DFT results

According to r2SCAN, Ir<sub>2</sub>AuGa<sub>2</sub> in #127 has a gallium 4p occupation number per atom of 2.2 and a Ga 4p-band center vs. E<sub>F</sub> (occupied states) of -4.32 eV. At the r2SCAN level, ScGe in #63 shows a scandium 3d occupation number per atom of 1.9, a Sc 3d-band center vs. E<sub>F</sub> (occupied states) of -1.85 eV, a germanium 4s occupation number per atom of 1.4, a Ge 4s-band center vs. E<sub>F</sub> (occupied states) of -9.00 eV, a germanium 4p occupation number per atom of 3.1 and a Ge 4p-band center vs. E<sub>F</sub> (occupied states) of -3.06 eV. According to r2SCAN, La<sub>11</sub>Cu<sub>4</sub>Zn<sub>9</sub> in #65 has a lanthanum 5d occupation number per atom of 2.7, a La 5d-band center vs. E<sub>F</sub> (occupied states) of -1.70 eV, a lanthanum 4f occupation number per atom of 0.2, a La 4f-band center vs. E<sub>F</sub> (occupied states) of -1.15 eV, a copper 3d occupation number per atom of 9.6 and a Cu 3d-band center vs. E<sub>F</sub> (occupied states) of -3.46 eV. According to r2SCAN, FeCoAlGe in F-43m has a germanium 4s occupation number per atom of 1.2, a Ge 4s-band center vs. E<sub>F</sub> (occupied states) of -10.43 eV, a germanium 4p occupation number per atom of 2.9 and a Ge 4p-band center vs. E<sub>F</sub> (occupied states) of -5.23 eV. According to r²SCAN+rVV10, KPbInCl<sub>6</sub> in #163 has a potassium 3p occupation number per atom of 6.0, a K 3p-band center vs. VBM (occupied states) of -11.47 eV, a lead 6s occupation number per atom of 2.0, a Pb 6s-band center vs. VBM (occupied states) of -5.54 eV, a lead 6p occupation number per atom of 1.2 and an indium 5s occupation number per atom of 0.8. According to r2SCAN, Sr3HgIn in Cmcm has a mercury 5d occupation number per atom of 10, a Hg 5d-band center vs. E<sub>F</sub> (occupied states) of -7.46 eV, an indium 5s occupation number per atom of 1.7, an In 5s-band center vs. E<sub>F</sub> (occupied states) of -5.06 eV, an indium 5p occupation number per atom of 3.5 and an In 5p-band center vs. E<sub>F</sub> (occupied states) of -0.94 eV. At the r²SCAN+rVV10 level, C<sub>9</sub>H<sub>19</sub>ClN<sub>2</sub>O<sub>2</sub>S<sub>2</sub>Si in #7 shows a nitrogen 2p occupation number per atom of 2.9, a N 2p-band center vs. VBM (occupied states) of -5.15 eV, a hydrogen 1s occupation number per atom of 0.6, a H 1s-band center vs. VBM (occupied states) of -5.32 eV, a silicon 3p occupation number per atom of 1.5 and a Si 3p-band center vs. VBM (occupied states) of -5.27 eV. At the r2SCAN level, IrZnSn in P4/nmm shows an iridium 5d occupation number per atom of 8.3, an Ir 5d-band center vs. E<sub>F</sub> (occupied states) of -2.99 eV, a zinc 3d occupation number per atom of 10, a Zn 3d-band center vs. E<sub>F</sub> (occupied states) of -7.42 eV, a tin 5s occupation number per atom of 1.6 and a Sn 5s-band center vs. E<sub>F</sub> (occupied states) of -7.58 eV. At the r²SCAN+U level, K2USi6O15 in C2/c shows a silicon 3p occupation number per atom of 0.9, a Si 3p-band center vs. VBM (occupied states) of -7.20 eV, an oxygen 2p occupation number per atom of 5.1 and an O 2p-band center vs. VBM (occupied states) of -5.24 eV. At the r²SCAN+rVV10 level, Zr<sub>3</sub>PoCl<sub>7</sub> in #1 shows a zirconium 4d occupation number per atom of 2.7, a polonium 6p occupation number per atom of 4.2, a Po 6p-band center vs. VBM (occupied states) of -1.77 eV, a chlorine 3p occupation number per atom of 5.4 and a Cl 3p-band center vs. VBM (occupied states) of -4.57 eV. At the r2SCAN level, Ba<sub>2</sub>Pd<sub>4</sub>ZnGa<sub>3</sub> in #115 shows a gallium 4s occupation number per atom of 1.4, a Ga 4s-band center vs. E<sub>F</sub> (occupied states) of -6.28 eV, a gallium 4p occupation number per atom of 2.3 and a Ga 4p-band center vs. E<sub>F</sub> (occupied states) of -2.56 eV. According to r²SCAN+rVV10, Y4SiSbTe2 in P2/m has an antimony 5p occupation number per atom of 3.9, a Sb 5p-band center vs. E<sub>F</sub> (occupied states) of -2.86 eV, a tellurium 5s occupation number per atom of 1.6, a Te 5s-band center vs. E<sub>F</sub> (occupied states) of -12.35 eV, a tellurium 5p occupation number per atom of 4.6 and a Te 5p-band center vs. E<sub>F</sub> (occupied states) of -4.00 eV.